* V3PtSi4 in Pm: PBEsol conventional cell volume 105.6 Å³, number of formula units Z 1
* Sn3GeO8 in Immm: r2SCAN conventional cell volume 274.6 Å³, number of formula units Z 2
* YFBr<sub>2</sub> in P6<sub>3</sub>/mmc: vdW-DF3-opt1 conventional cell volume (Z = 2) 186.1 Å³, volume per atom 23.26 Å³
* Mg<sub>2</sub>InGa<sub>3</sub>O<sub>8</sub> in R-3m: PBEsol conventional cell volume (hexagonal axes) 463.8 Å³, number of formula units Z 3
* Te<sub>2</sub>As<sub>2</sub>S in P-1: r²SCAN+D3(BJ) conventional cell volume 282.2 Å³, number of formula units Z 2
* PdSnTe<sub>2</sub> in I-42d: r²SCAN+rVV10 conventional cell volume 402.6 Å³, number of atoms in the cell 16
* WAlSe<sub>4</sub> in C2/m: GAM conventional cell volume (24 atoms) 563.0 Å³
* AgP<sub>2</sub> in P2<sub>1</sub>/c: PBE+D3 conventional cell volume 227.4 Å³, number of formula units Z 4
* BaTi<sub>5</sub>N<sub>6</sub> in P4/nmm: r2SCAN conventional cell volume (Z = 2) 286.1 Å³
* Sc<sub>3</sub>Ni<sub>2</sub>Os<sub>4</sub> in I4<sub>1</sub>/amd: r2SCAN conventional cell volume (36 atoms) 562.0 Å³
* MnAu<sub>5</sub>Al in P4/mmm: HSE06 conventional cell volume 125.1 Å³, number of atoms in the cell 7
* ordered Si<sub>0.5</sub>Ge<sub>0.5</sub>O<sub>2</sub> in P2<sub>1</sub>: PBE conventional cell volume 193.8 Å³, number of atoms in the cell 12